Simulation summary

Ca<sub>2</sub>CuZn<sub>3</sub> (space group Fmmm) by r²SCAN → number of electrons in occupied 3d states per Cu atom 9.9, Cu 3d-band center vs. E<sub>F</sub> (occupied states) -2.93 eV, number of electrons in occupied 3d states per Zn atom 10, Zn 3d-band center vs. E<sub>F</sub> (occupied states) -7.39 eV
tetragonal DyFe2Ge2 (space group I4/mmm, No. 139) by r²SCAN → number of electrons in occupied 4p states per Ge atom 3.2, Ge 4p-band center vs. E<sub>F</sub> (occupied states) -3.43 eV
Mg2AgGaAl (space group P21/m) by r²SCAN → number of electrons in occupied 4d states per Ag atom 9.8, Ag 4d-band center vs. E<sub>F</sub> (occupied states) -5.66 eV, number of electrons in occupied 4s states per Ga atom 1.4, Ga 4s-band center vs. E<sub>F</sub> (occupied states) -6.40 eV, number of electrons in occupied 4p states per Ga atom 3.1, Ga 4p-band center vs. E<sub>F</sub> (occupied states) -3.02 eV
monoclinic lanthanum monosilicate by r²SCAN → number of electrons in occupied 2p states per O atom 4.9, band center ε_2p − E<sub>VBM</sub> of occupied O states -1.91 eV
CrMn<sub>4</sub>Co<sub>3</sub> (space group P4/mmm) by r²SCAN → number of electrons in occupied 3d states per Cr atom 5.0, Cr 3d-band center vs. E<sub>F</sub> (occupied states) -2.62 eV, number of electrons in occupied 3d states per Mn atom 5.7, Mn 3d-band center vs. E<sub>F</sub> (occupied states) -2.27 eV, number of electrons in occupied 3d states per Co atom 7.9, Co 3d-band center vs. E<sub>F</sub> (occupied states) -1.79 eV
Li2ZrF6 (space group P-31m) by r²SCAN → number of electrons in occupied 4d states per Zr atom 1.5, band center ε_4d − E<sub>VBM</sub> of occupied Zr states -2.26 eV, number of electrons in occupied 2p states per F atom 5.6, band center ε_2p − E<sub>VBM</sub> of occupied F states -1.15 eV
C<sub>6</sub>H<sub>4</sub>Cl<sub>2</sub>O<sub>2</sub> (space group P2<sub>1</sub>/c) by r2SCAN+rVV10 → number of electrons in occupied 2p states per C atom 2.6, band center ε_2p − E<sub>VBM</sub> of occupied C states -5.31 eV, number of electrons in occupied 1s states per H atom 0.5, band center ε_1s − E<sub>VBM</sub> of occupied H states -6.93 eV, number of electrons in occupied 2p states per O atom 4.7, band center ε_2p − E<sub>VBM</sub> of occupied O states -5.53 eV
hexagonal CsMgPO<sub>4</sub>·6H<sub>2</sub>O by r2SCAN+rVV10 → number of electrons in occupied 2p states per O atom 5.1, band center ε_2p − E<sub>VBM</sub> of occupied O states -2.93 eV
ScRuPdZn (space group Pmmm) by r²SCAN → number of electrons in occupied 3d states per Zn atom 10, Zn 3d-band center vs. E<sub>F</sub> (occupied states) -6.93 eV
CuSeF (space group Pmn2<sub>1</sub>) by r²SCAN → number of electrons in occupied 3d states per Cu atom 9.5, Cu 3d-band center vs. E<sub>F</sub> (occupied states) -2.08 eV, number of electrons in occupied 4p states per Se atom 4.1, Se 4p-band center vs. E<sub>F</sub> (occupied states) -3.67 eV, number of electrons in occupied 2p states per F atom 5.7, F 2p-band center vs. E<sub>F</sub> (occupied states) -5.14 eV
UCoB<sub>4</sub> (space group Pbam) by r²SCAN → number of electrons in occupied 6d states per U atom 2.7, U 6d-band center vs. E<sub>F</sub> (occupied states) -4.71 eV, number of electrons in occupied 5f states per U atom 2.8, U 5f-band center vs. E<sub>F</sub> (occupied states) -1.17 eV, number of electrons in occupied 3d states per Co atom 7.6, Co 3d-band center vs. E<sub>F</sub> (occupied states) -2.74 eV
Ga<sub>2</sub>BiP (space group I-42d) by r2SCAN+rVV10 → number of electrons in occupied 4s states per Ga atom 1.1, band center ε_4s − E<sub>VBM</sub> of occupied Ga states -7.06 eV, number of electrons in occupied 4p states per Ga atom 1.9, number of electrons in occupied 6s states per Bi atom 1.5, band center ε_6s − E<sub>VBM</sub> of occupied Bi states -11.00 eV, number of electrons in occupied 6p states per Bi atom 3.3
Ru<sub>2</sub>GaGe (space group P4/mmm) by r²SCAN → number of electrons in occupied 4d states per Ru atom 7.5, Ru 4d-band center vs. E<sub>F</sub> (occupied states) -2.29 eV, number of electrons in occupied 4s states per Ga atom 1.0, Ga 4s-band center vs. E<sub>F</sub> (occupied states) -7.61 eV, number of electrons in occupied 4p states per Ga atom 2.0, Ga 4p-band center vs. E<sub>F</sub> (occupied states) -4.26 eV
Cs<sub>2</sub>GaBSe<sub>4</sub> (space group C2) by r2SCAN+rVV10 → number of electrons in occupied 4p states per Se atom 4.6, band center ε_4p − E<sub>VBM</sub> of occupied Se states -1.93 eV
La<sub>2</sub>Ag<sub>5</sub>Zn<sub>5</sub> (space group Pmmm) by r²SCAN → number of electrons in occupied 3d states per Zn atom 10, Zn 3d-band center vs. E<sub>F</sub> (occupied states) -7.42 eV
LaPtSnH<sub>2</sub> (space group P6<sub>3</sub>/mmc) by r²SCAN → number of electrons in occupied 5s states per Sn atom 1.4, Sn 5s-band center vs. E<sub>F</sub> (occupied states) -7.55 eV, number of electrons in occupied 5p states per Sn atom 2.8, Sn 5p-band center vs. E<sub>F</sub> (occupied states) -2.54 eV, number of electrons in occupied 1s states per H atom 1.1, H 1s-band center vs. E<sub>F</sub> (occupied states) -5.65 eV
Rb<sub>3</sub>U<sub>2</sub>PuS<sub>6</sub> (space group C2/m) by r2SCAN+rVV10 → number of electrons in occupied 4p states per Rb atom 6.0, Rb 4p-band center vs. E<sub>F</sub> (occupied states) -12.46 eV, number of electrons in occupied 6d states per U atom 2.0, number of electrons in occupied 5f states per U atom 3.1, U 5f-band center vs. E<sub>F</sub> (occupied states) -0.66 eV, number of electrons in occupied 6d states per Pu atom 2.0
MnIn<sub>2</sub>GeO<sub>6</sub> (space group R3) by r2SCAN+U → number of electrons in occupied 3d states per Mn atom 5.2, band center ε_3d − E<sub>VBM</sub> of occupied Mn states -2.25 eV, number of electrons in occupied 5s states per In atom 0.6, band center ε_5s − E<sub>VBM</sub> of occupied In states -5.99 eV, number of electrons in occupied 5p states per In atom 0.7, band center ε_5p − E<sub>VBM</sub> of occupied In states -4.32 eV
Sc<sub>5</sub>Rh<sub>4</sub>Ga (space group P4/mmm) by r²SCAN → number of electrons in occupied 4p states per Ga atom 2.5, Ga 4p-band center vs. E<sub>F</sub> (occupied states) -2.60 eV
YbBiBr<sub>6</sub> (space group R3) by r2SCAN+rVV10 → number of electrons in occupied 4p states per Br atom 5.3, band center ε_4p − E<sub>VBM</sub> of occupied Br states -1.48 eV
TiSnSe<sub>4</sub> (space group P2/m) by r2SCAN+rVV10 → number of electrons in occupied 3d states per Ti atom 2.5, Ti 3d-band center vs. E<sub>F</sub> (occupied states) -2.44 eV, number of electrons in occupied 5s states per Sn atom 1.3, Sn 5s-band center vs. E<sub>F</sub> (occupied states) -7.79 eV, number of electrons in occupied 5p states per Sn atom 2.1, number of electrons in occupied 4p states per Se atom 4.5
PbEu2S3 (space group P-3m1) by r2SCAN+rVV10 → number of electrons in occupied 3p states per S atom 4.6, S 3p-band center vs. E<sub>F</sub> (occupied states) -4.04 eV
CuScTe<sub>2</sub> (space group C2/m) by r2SCAN+rVV10 → number of electrons in occupied 3d states per Cu atom 9.8, band center ε_3d − E<sub>VBM</sub> of occupied Cu states -2.95 eV, number of electrons in occupied 3d states per Sc atom 1.8, band center ε_3d − E<sub>VBM</sub> of occupied Sc states -2.82 eV, number of electrons in occupied 5s states per Te atom 1.8, band center ε_5s − E<sub>VBM</sub> of occupied Te states -11.80 eV
NiRhCuGe (space group F-43m) by r²SCAN → number of electrons in occupied 4s states per Ge atom 1.4, Ge 4s-band center vs. E<sub>F</sub> (occupied states) -10.24 eV, number of electrons in occupied 4p states per Ge atom 3.0, Ge 4p-band center vs. E<sub>F</sub> (occupied states) -4.96 eV
Sc<sub>2</sub>ZrZn<sub>3</sub> (space group P-3m1) by r²SCAN → number of electrons in occupied 3d states per Sc atom 2.1, Sc 3d-band center vs. E<sub>F</sub> (occupied states) -1.52 eV, number of electrons in occupied 4d states per Zr atom 3.6, Zr 4d-band center vs. E<sub>F</sub> (occupied states) -1.61 eV, number of electrons in occupied 3d states per Zn atom 9.9, Zn 3d-band center vs. E<sub>F</sub> (occupied states) -7.20 eV
CsPdCr<sub>2</sub>O<sub>8</sub> (space group P-3) by r²SCAN → number of electrons in occupied 5p states per Cs atom 5.9, band center ε_5p − E<sub>VBM</sub> of occupied Cs states -6.60 eV, number of electrons in occupied 4d states per Pd atom 7.9, band center ε_4d − E<sub>VBM</sub> of occupied Pd states -3.62 eV, number of electrons in occupied 3d states per Cr atom 3.9, band center ε_3d − E<sub>VBM</sub> of occupied Cr states -4.65 eV
Na<sub>2</sub>PuZr<sub>2</sub>Se<sub>6</sub> (space group C2/m) by r2SCAN+rVV10 → number of electrons in occupied 6d states per Pu atom 2.1, number of electrons in occupied 5f states per Pu atom 5.4, Pu 5f-band center vs. E<sub>F</sub> (occupied states) -0.93 eV, number of electrons in occupied 4d states per Zr atom 2.7, number of electrons in occupied 4p states per Se atom 4.7, Se 4p-band center vs. E<sub>F</sub> (occupied states) -3.60 eV
Sc2Cu6Al (space group P-3m1) by r²SCAN → number of electrons in occupied 3d states per Sc atom 1.9, Sc 3d-band center vs. E<sub>F</sub> (occupied states) -2.11 eV, number of electrons in occupied 3d states per Cu atom 9.7, Cu 3d-band center vs. E<sub>F</sub> (occupied states) -3.32 eV, number of electrons in occupied 3p states per Al atom 3.0, Al 3p-band center vs. E<sub>F</sub> (occupied states) -3.05 eV
PdRu<sub>2</sub>O<sub>6</sub> (space group P321) by r²SCAN → number of electrons in occupied 4d states per Pd atom 8.0, Pd 4d-band center vs. E<sub>F</sub> (occupied states) -4.37 eV, number of electrons in occupied 4d states per Ru atom 5.9, Ru 4d-band center vs. E<sub>F</sub> (occupied states) -3.83 eV, number of electrons in occupied 2p states per O atom 4.8, O 2p-band center vs. E<sub>F</sub> (occupied states) -4.79 eV
UReB<sub>4</sub> (space group Pbam) by r²SCAN → number of electrons in occupied 2p states per B atom 2.4, B 2p-band center vs. E<sub>F</sub> (occupied states) -5.04 eV
CeRuAsO (space group P4/nmm) by r²SCAN → number of electrons in occupied 4s states per As atom 1.5, As 4s-band center vs. E<sub>F</sub> (occupied states) -11.78 eV, number of electrons in occupied 4p states per As atom 3.4, As 4p-band center vs. E<sub>F</sub> (occupied states) -4.03 eV, number of electrons in occupied 2p states per O atom 4.7, O 2p-band center vs. E<sub>F</sub> (occupied states) -4.64 eV
ReSi<sub>2</sub>O<sub>3</sub>(PO<sub>4</sub>)<sub>3</sub> (space group P-1) by r²SCAN → number of electrons in occupied 5d states per Re atom 3.8, band center ε_5d − E<sub>VBM</sub> of occupied Re states -4.89 eV, number of electrons in occupied 3p states per Si atom 0.9, band center ε_3p − E<sub>VBM</sub> of occupied Si states -6.74 eV, number of electrons in occupied 3p states per P atom 1.1, band center ε_3p − E<sub>VBM</sub> of occupied P states -5.85 eV